Simulation summary

crystal	symmetry	method	unit cell volume (8 atoms) [Å³]
hexagonal AlC<sub>2</sub>Nb<sub>4</sub>Ru	P-6m2	PET-OMat-S (machine-learned potential)	115.7